Q: What does r2SCAN give for Ti2PtAl3 [Cmmm]?
A: The unit cell volume (12 atoms) is 184.1 Å³.

Task: estimate the PBE result for CoCu2 [P-3m1].
Answer: unit cell volume 34.80 Å³ and number of atoms in the cell 3

Q: What does r2SCAN-L give for cubic Ra2ScSbO6 [Fm-3m, No. 225]?
A: The unit cell volume is 579.5 Å³, the number of atoms in the cell is 40 and the volume per atom is 14.49 Å³.

Q: What does PBEsol give for cubic perovskite SrZrO3?
A: The cell volume V (Z = 1) is 70.46 Å³.

Q: What does optB88-vdW give for monoclinic TiNbGe2Si2 [C2, No. 5]?
A: The unit cell volume (12 atoms) is 190.0 Å³.

Q: What does SevenNet-0 (machine-learned potential) give for orthorhombic LiAgF2 [Pmn21, No. 31]?
A: The unit-cell volume (8 atoms) is 109.3 Å³ and the volume per atom is 13.67 Å³.

Task: estimate the PBEsol, at 300 K with vibrations, on the crystal relaxed again in that result for hexagonal La2O3 [P-3m1].
Answer: volume of the conventional unit cell 81.00 Å³ and number of atoms in the cell 5

Q: What does PBEsol give for PbZn4Se5 [Imm2]?
A: The unit cell volume is 497.0 Å³ and the number of formula units Z is 2.